Simulation summary

| compound | space group | method | remark | result |
|---|---|---|---|---|
| Ag3 Fe1 Ni2 O6 | C2/m, no. 12 | r2SCAN | another spin order may be lower | magnetic moment 7.00 μB per formula unit |
| Cl1 H1 Hg2 O1 | P21/m, no. 11 | r2SCAN+D4 | - | magnetic moment 0.00 μB per formula unit |
| Bi1 K1 O6 Pb1 Te1 | P2, no. 3 | r2SCAN | - | net moment per formula unit 0.00 μB |
| Fe1 O4 Sb1 | Cmmm, no. 65 | LDA+U | other calculations of this phase find no net moment | total spin moment 5.00 μB/formula unit |